{"compound": "PbFCl-type NdSF", "method": "r²SCAN0", "remark": "other calculations of this phase find no net moment", "magnetic moment [μB per formula unit]": 3.0}
{"compound": "Nb10C7", "space_group": "C2/m", "method": "r2SCAN meta-GGA", "magnetic moment [μB per formula unit]": 0.00}
{"compound": "RbTiTe2", "space_group": "R-3m", "method": "DFT (PBEsol)", "remark": "the magnetic order is undecided", "magnetic moment [μB per formula unit]": 0.00}
{"compound": "Pd3As4P2", "space_group": "Pca21", "method": "r2SCAN meta-GGA", "magnetic moment [μB per formula unit]": 0.00}
{"compound": "BaCuO2", "space_group": "P4/nmm", "method": "DFT-LDA", "magnetic moment [μB per formula unit]": 0.00}